Zn₂InTaN₄ (#31), n-type conduction
functional: r2SCAN + SOC
Seebeck coefficient (1e+18 cm⁻³ doping, 900 K): -560 μV K⁻¹
Seebeck coefficient (1e+19 cm⁻³ doping, 900 K): -363 μV K⁻¹
Seebeck coefficient (1e+20 cm⁻³ doping, 900 K): -177 μV K⁻¹

MnAlSi (#62), holes in the valence band
functional: r2SCAN + SOC
remark: The undoped crystal's own electrons and holes change the coefficient by 10 μV/K or more up to 10¹⁸ per cm³ at 600 K and up to 10¹⁹ at 900 K, and the second set's often at heavier doping and lower temperature too. Those values, of which some even have their sign reversed, hang on the gap, and on giving electrons and holes the same relaxation time
Seebeck coefficient (1e+18 cm⁻³ doping, 900 K): -41 μV K⁻¹
Seebeck coefficient (1e+19 cm⁻³ doping, 900 K): 312 μV K⁻¹
Seebeck coefficient (1e+20 cm⁻³ doping, 900 K): 380 μV K⁻¹
Seebeck coefficient (1e+21 cm⁻³ doping, 900 K): 203 μV K⁻¹

Bi₂Ge₃Te₆ (#160), n-type conduction
functional: r2SCAN + SOC
remark: The undoped crystal's own electrons and holes change the coefficient by 10 μV/K or more up to 10²⁰ per cm³ at 300 K, up to 10²⁰ at 600 K and up to 10²¹ at 900 K, and the second set's often at heavier doping and lower temperature too. Those values hang on the overlap, and on giving electrons and holes the same relaxation time. r2SCAN can close a real gap. HSE06 gives these bands no gap
Seebeck coefficient (1e+21 cm⁻³ doping, 900 K): -64 μV K⁻¹

SrGeTeO₆ (#149), holes in the valence band
functional: HSE06 + SOC
remark: The holes are so heavy that they may hop rather than move in bands, which the calculation assumes
Seebeck coefficient (1e+18 cm⁻³ doping, 900 K): 918 μV K⁻¹
Seebeck coefficient (1e+19 cm⁻³ doping, 900 K): 720 μV K⁻¹
Seebeck coefficient (1e+20 cm⁻³ doping, 900 K): 522 μV K⁻¹
Seebeck coefficient (1e+21 cm⁻³ doping, 900 K): 324 μV K⁻¹

BaMg₃Sn₂ (#12), n-type conduction
functional: r2SCAN + SOC
remark: The undoped crystal's own electrons and holes change the coefficient by 10 μV/K or more up to 10²¹ per cm³ at 300 K, up to 10²¹ at 600 K and up to 10²¹ at 900 K, and the second set's often at heavier doping and lower temperature too. Those values, of which some even have their sign reversed, hang on the overlap, and on giving electrons and holes the same relaxation time. r2SCAN can close a real gap. HSE06 gives these bands no gap
Seebeck coefficient (1e+18 cm⁻³ doping, 900 K): 19 μV K⁻¹
Seebeck coefficient (1e+19 cm⁻³ doping, 900 K): 18 μV K⁻¹
Seebeck coefficient (1e+20 cm⁻³ doping, 900 K): 17 μV K⁻¹
Seebeck coefficient (1e+21 cm⁻³ doping, 900 K): -5 μV K⁻¹

chalcopyrite AgAlSe₂, n-type conduction
functional: r2SCAN + SOC
Seebeck coefficient (1e+18 cm⁻³ doping, 900 K): -411 μV K⁻¹
Seebeck coefficient (1e+19 cm⁻³ doping, 900 K): -221 μV K⁻¹
Seebeck coefficient (1e+20 cm⁻³ doping, 900 K): -79 μV K⁻¹

ZrSe₅ (#63), n-type conduction
functional: r2SCAN + SOC
remark: The undoped crystal's own electrons and holes change the coefficient by 10 μV/K or more up to 10¹⁸ per cm³ at 300 K, up to 10¹⁹ at 600 K and up to 10²⁰ at 900 K, and the second set's often at heavier doping and lower temperature too. Those values hang on the gap, and on giving electrons and holes the same relaxation time. r2SCAN usually makes a gap too narrow. HSE06 gives these bands a gap of 0.19 eV
Seebeck coefficient (1e+18 cm⁻³ doping, 900 K): -38 μV K⁻¹
Seebeck coefficient (1e+19 cm⁻³ doping, 900 K): -70 μV K⁻¹
Seebeck coefficient (1e+20 cm⁻³ doping, 900 K): -164 μV K⁻¹
Seebeck coefficient (1e+21 cm⁻³ doping, 900 K): -58 μV K⁻¹

ordered Ge₀.₇₅Si₀.₂₅O₂ (#154), holes in the valence band
functional: r2SCAN + SOC
remark: The holes are so heavy that they may hop rather than move in bands, which the calculation assumes
Seebeck coefficient (1e+18 cm⁻³ doping, 900 K): 907 μV K⁻¹
Seebeck coefficient (1e+19 cm⁻³ doping, 900 K): 708 μV K⁻¹
Seebeck coefficient (1e+20 cm⁻³ doping, 900 K): 510 μV K⁻¹
Seebeck coefficient (1e+21 cm⁻³ doping, 900 K): 312 μV K⁻¹

Sr₅Si₂N₆ (#15), n-type conduction
functional: r2SCAN + SOC
Seebeck coefficient (1e+18 cm⁻³ doping, 900 K): -527 μV K⁻¹
Seebeck coefficient (1e+19 cm⁻³ doping, 900 K): -330 μV K⁻¹
Seebeck coefficient (1e+20 cm⁻³ doping, 900 K): -148 μV K⁻¹

Bi₂GeSe₄ (#160), holes in the valence band
functional: r2SCAN + SOC
remark: The undoped crystal's own electrons and holes change the coefficient by 10 μV/K or more up to 10¹⁹ per cm³ at 300 K, up to 10²⁰ at 600 K and up to 10²⁰ at 900 K, and the second set's often at heavier doping and lower temperature too. Those values, of which some even have their sign reversed, hang on the overlap, and on giving electrons and holes the same relaxation time. r2SCAN can close a real gap. HSE06 gives these bands a gap of 0.03 eV
Seebeck coefficient (1e+18 cm⁻³ doping, 900 K): -6 μV K⁻¹
Seebeck coefficient (1e+19 cm⁻³ doping, 900 K): 0 μV K⁻¹
Seebeck coefficient (1e+20 cm⁻³ doping, 900 K): 55 μV K⁻¹
Seebeck coefficient (1e+21 cm⁻³ doping, 900 K): 74 μV K⁻¹

Rb5InPb8 (R-3m), electrons
functional: r2SCAN + SOC
remark: The undoped crystal's own electrons and holes change the coefficient by 10 μV/K or more up to 10¹⁹ per cm³ at 600 K and up to 10²⁰ at 900 K, and the second set's often at heavier doping and lower temperature too. Those values hang on the gap, and on giving electrons and holes the same relaxation time. r2SCAN usually makes a gap too narrow. HSE06 gives these bands a gap of 0.50 eV
Seebeck coefficient (1e+19 cm⁻³ doping, 900 K): -58 μV K⁻¹
Seebeck coefficient (1e+20 cm⁻³ doping, 900 K): -236 μV K⁻¹
Seebeck coefficient (1e+21 cm⁻³ doping, 900 K): -92 μV K⁻¹

ordered Hg₀.₅Zn₀.₅S (#31), holes in the valence band
functional: r2SCAN + SOC
remark: The undoped crystal's own electrons and holes change the coefficient by 10 μV/K or more up to 10¹⁸ per cm³ at 900 K, and the second set's often at heavier doping and lower temperature too. Those values hang on the gap, and on giving electrons and holes the same relaxation time. r2SCAN usually makes a gap too narrow. HSE06 gives these bands a gap of 1.48 eV
Seebeck coefficient (1e+18 cm⁻³ doping, 900 K): 503 μV K⁻¹
Seebeck coefficient (1e+19 cm⁻³ doping, 900 K): 482 μV K⁻¹
Seebeck coefficient (1e+20 cm⁻³ doping, 900 K): 290 μV K⁻¹
Seebeck coefficient (1e+21 cm⁻³ doping, 900 K): 129 μV K⁻¹

HfSnSi₂O₇ (#5), n-type conduction
functional: HSE06 + SOC
Seebeck coefficient (1e+18 cm⁻³ doping, 900 K): -679 μV K⁻¹
Seebeck coefficient (1e+19 cm⁻³ doping, 900 K): -481 μV K⁻¹
Seebeck coefficient (1e+20 cm⁻³ doping, 900 K): -286 μV K⁻¹
Seebeck coefficient (1e+21 cm⁻³ doping, 900 K): -114 μV K⁻¹

ordered AlSb₀.₂₅As₀.₇₅ (#215), holes in the valence band
functional: r2SCAN + SOC
remark: The undoped crystal's own electrons and holes change the coefficient by 10 μV/K or more up to 10¹⁸ per cm³ at 900 K, and the second set's often at heavier doping and lower temperature too. Those values hang on the gap, and on giving electrons and holes the same relaxation time. r2SCAN usually makes a gap too narrow. HSE06 gives these bands a gap of 1.21 eV
Seebeck coefficient (1e+18 cm⁻³ doping, 900 K): 628 μV K⁻¹
Seebeck coefficient (1e+19 cm⁻³ doping, 900 K): 458 μV K⁻¹
Seebeck coefficient (1e+20 cm⁻³ doping, 900 K): 269 μV K⁻¹
Seebeck coefficient (1e+21 cm⁻³ doping, 900 K): 124 μV K⁻¹

NdAgPb (#186), n-type conduction
functional: r2SCAN + SOC
remark: The undoped crystal's own electrons and holes change the coefficient by 10 μV/K or more up to 10²¹ per cm³ at 300 K, up to 10²¹ at 600 K and up to 10²¹ at 900 K, and the second set's often at heavier doping and lower temperature too. Those values hang on the overlap, and on giving electrons and holes the same relaxation time. r2SCAN can close a real gap. In the DFT code and without spin-orbit coupling, HSE06 gives these bands no gap
Seebeck coefficient (1e+18 cm⁻³ doping, 900 K): -33 μV K⁻¹
Seebeck coefficient (1e+19 cm⁻³ doping, 900 K): -33 μV K⁻¹
Seebeck coefficient (1e+20 cm⁻³ doping, 900 K): -38 μV K⁻¹
Seebeck coefficient (1e+21 cm⁻³ doping, 900 K): -53 μV K⁻¹

BaAlNbO5 (C2/c), holes
functional: HSE06 + SOC
Seebeck coefficient (1e+18 cm⁻³ doping, 900 K): 820 μV K⁻¹
Seebeck coefficient (1e+19 cm⁻³ doping, 900 K): 622 μV K⁻¹
Seebeck coefficient (1e+20 cm⁻³ doping, 900 K): 424 μV K⁻¹
Seebeck coefficient (1e+21 cm⁻³ doping, 900 K): 227 μV K⁻¹

NaReO4 (I41/a), holes
functional: HSE06 + SOC
Seebeck coefficient (1e+18 cm⁻³ doping, 900 K): 887 μV K⁻¹
Seebeck coefficient (1e+19 cm⁻³ doping, 900 K): 688 μV K⁻¹
Seebeck coefficient (1e+20 cm⁻³ doping, 900 K): 490 μV K⁻¹
Seebeck coefficient (1e+21 cm⁻³ doping, 900 K): 296 μV K⁻¹

BiAlO₃ (#26), holes in the valence band
functional: r2SCAN + SOC
Seebeck coefficient (1e+18 cm⁻³ doping, 900 K): 678 μV K⁻¹
Seebeck coefficient (1e+19 cm⁻³ doping, 900 K): 481 μV K⁻¹
Seebeck coefficient (1e+20 cm⁻³ doping, 900 K): 295 μV K⁻¹
Seebeck coefficient (1e+21 cm⁻³ doping, 900 K): 164 μV K⁻¹

BaB₁₂H₁₂ (#159), n-type conduction
functional: HSE06 + SOC
Seebeck coefficient (1e+18 cm⁻³ doping, 900 K): -767 μV K⁻¹
Seebeck coefficient (1e+19 cm⁻³ doping, 900 K): -569 μV K⁻¹
Seebeck coefficient (1e+20 cm⁻³ doping, 900 K): -374 μV K⁻¹
Seebeck coefficient (1e+21 cm⁻³ doping, 900 K): -196 μV K⁻¹

SrCuSF (#129), holes in the valence band
functional: HSE06 + SOC
Seebeck coefficient (1e+18 cm⁻³ doping, 900 K): 743 μV K⁻¹
Seebeck coefficient (1e+19 cm⁻³ doping, 900 K): 544 μV K⁻¹
Seebeck coefficient (1e+20 cm⁻³ doping, 900 K): 346 μV K⁻¹
Seebeck coefficient (1e+21 cm⁻³ doping, 900 K): 149 μV K⁻¹

YP₇ (#14), n-type conduction
functional: HSE06 + SOC
Seebeck coefficient (1e+18 cm⁻³ doping, 900 K): -615 μV K⁻¹
Seebeck coefficient (1e+19 cm⁻³ doping, 900 K): -479 μV K⁻¹
Seebeck coefficient (1e+20 cm⁻³ doping, 900 K): -283 μV K⁻¹
Seebeck coefficient (1e+21 cm⁻³ doping, 900 K): -102 μV K⁻¹

Pd2OF2 (I41/amd), electrons
functional: r2SCAN + SOC
remark: The undoped crystal's own electrons and holes change the coefficient by 10 μV/K or more up to 10¹⁸ per cm³ at 900 K, and the second set's often at heavier doping and lower temperature too. Those values hang on the gap, and on giving electrons and holes the same relaxation time. r2SCAN usually makes a gap too narrow. HSE06 gives these bands a gap of 2.87 eV
Seebeck coefficient (1e+18 cm⁻³ doping, 900 K): -565 μV K⁻¹
Seebeck coefficient (1e+19 cm⁻³ doping, 900 K): -586 μV K⁻¹
Seebeck coefficient (1e+20 cm⁻³ doping, 900 K): -395 μV K⁻¹
Seebeck coefficient (1e+21 cm⁻³ doping, 900 K): -193 μV K⁻¹

Ba₃SrCa₂Te₆ (#12), n-type conduction
functional: HSE06 + SOC
Seebeck coefficient (1e+18 cm⁻³ doping, 900 K): -624 μV K⁻¹
Seebeck coefficient (1e+19 cm⁻³ doping, 900 K): -426 μV K⁻¹
Seebeck coefficient (1e+20 cm⁻³ doping, 900 K): -233 μV K⁻¹
Seebeck coefficient (1e+21 cm⁻³ doping, 900 K): -79 μV K⁻¹

CaZrGeO₅ (#2), n-type conduction
functional: HSE06 + SOC
Seebeck coefficient (1e+18 cm⁻³ doping, 900 K): -561 μV K⁻¹
Seebeck coefficient (1e+19 cm⁻³ doping, 900 K): -364 μV K⁻¹
Seebeck coefficient (1e+20 cm⁻³ doping, 900 K): -179 μV K⁻¹
Seebeck coefficient (1e+21 cm⁻³ doping, 900 K): -58 μV K⁻¹